First-principles data

- Ca2Sb in I4/mmm: r2SCAN+rVV10 ΔEf -1.07 eV/atom
- CaMgAuIn in Cmc21: PET-OMAD-S (machine-learned potential) ΔEf -0.59 eV/atom
- Ta3GaB3 in Imm2: PET-OMAD-S (machine-learned potential) (remark: doubtful: it relaxed to a cell whose proportions differ from the given one's by over 8%) ΔEf -0.50 eV/atom
- Re4Si7 in Cm: PBE ΔEf -0.41 eV/atom
- Ni2MoSi2 in Ibam: r²SCAN ΔEf -0.38 eV/atom
- Al6W2Mo in C222: PET-MAD-S 1.6 (machine-learned potential) ΔEf -0.11 eV/atom
- Ba6Ge5N2 in Pmmn: r²SCAN ΔEf -0.74 eV/atom
- ZnSn0.125Ge0.875P2 in I-42d, random alloy: r²SCAN ΔEf -0.28 eV/atom